DFT results

Task: estimate the DFT (r2SCAN) result for Rb2Al2Si3O10 (Fdd2).
Answer: refractive indices for light polarised (along a) 1.514, refractive indices for light polarised (along b) 1.519 and refractive indices for light polarised (along c) 1.530

Q: What does DFT (r2SCAN) give for Ga2TeSeS (Cc)?
A: The refractive indices for light polarised (at θ = 63° from z and φ = 0° from x) is 2.572, the refractive indices for light polarised (along b) is 2.606 and the refractive indices for light polarised (at θ = 27° from z and φ = 180° from x) is 2.714.

Q: What does DFT (r2SCAN) give for ordered Mg0.5Cd0.5Te (Cm)?
A: The refractive indices for light polarised (at θ = 55° from z and φ = 0° from x) is 2.450, the refractive indices for light polarised (at θ = 35° from z and φ = 180° from x) is 2.454 and the refractive indices for light polarised (along b) is 2.468.

Task: estimate the DFT (r2SCAN) result for Al2GeTe4 (I-4).
Answer: refractive indices for light polarised (across c) 3.144 and refractive indices for light polarised (along c) 2.838

Q: What does DFT (r2SCAN) give for lithium gallium sulfide (LiGaS2) (Pna21)?
A: The refractive indices for light polarised (along a) is 2.144, the refractive indices for light polarised (along b) is 2.104 and the refractive indices for light polarised (along c) is 2.145.

Q: What does DFT (r2SCAN) give for BaAg2SnTeS3 (P1)?
A: The refractive indices for light polarised (at θ = 80° from z and φ = −149° from x) is 2.470, the refractive indices for light polarised (at θ = 62° from z and φ = 116° from x) is 2.636 and the refractive indices for light polarised (at θ = 30° from z and φ = −42° from x) is 2.758.

Task: estimate the DFT (r2SCAN) result for LaScMoO6 (P312).
Answer: refractive indices for light polarised (across c) 2.230 and refractive indices for light polarised (along c) 2.079

Q: What does DFT (r2SCAN) give for magnesium zirconium trioxide (MgZrO3) (R3c)?
A: The refractive indices for light polarised (across c) is 2.017 and the refractive indices for light polarised (along c) is 1.978.